| Crystal | Symmetry | System | Theory | Result |
|---|---|---|---|---|
| C10H14O4Pt | P-1, #2 | -2.4% biaxial strain in the (001) plane | rVV10 | energy relative to the unstrained cell 1.134 meV/atom; mean in-plane stress, positive in tension -0.889 GPa |
| MgY4Se7 (magnesium yttrium selenide) | Cm, #8 | +2% uniaxial strain along [010] | MACE-MPA-0 (machine-learned potential) | energy relative to the unstrained cell 2.977 meV/atom; uniaxial stress, positive in tension 1.854 GPa |
| YP5 (yttrium phosphide) | P21/m, #11 | -0.8% uniaxial strain along [010] | MACE-MPA-0 (machine-learned potential) | energy relative to the unstrained cell 0.428 meV/atom; uniaxial stress, positive in tension -0.824 GPa |
| KIrS2 (potassium iridium sulfide) | R3m, #160 | +3% uniaxial strain along [0001] | DFT-PBEsol | energy relative to the unstrained cell 4.104 meV/atom; uniaxial stress, positive in tension 2.371 GPa |
| 15R-SiC | - | +2.25% shear strain between [11-20] and [1-100] | PET-OMat-S (machine-learned potential) | energy relative to the unstrained cell 3.063 meV/atom; shear stress 4.188 GPa |
| delafossite CuGaO2 | - | +1% biaxial strain in the (10-10) plane | DFT (LDA) | energy relative to the unstrained cell 2.718 meV/atom; mean in-plane stress, positive in tension 4.204 GPa |
| body-centered cubic Nb | - | -1% biaxial strain in the (001) plane | SevenNet-0 (machine-learned potential) | energy relative to the unstrained cell 1.600 meV/atom; mean in-plane stress, positive in tension -1.414 GPa |
| ScInAlN3 | P3m1 | +2% biaxial strain in the (0001) plane, other dimensions held | OFR2 | energy relative to the unstrained cell 13.41 meV/atom; mean in-plane stress, positive in tension 9.891 GPa |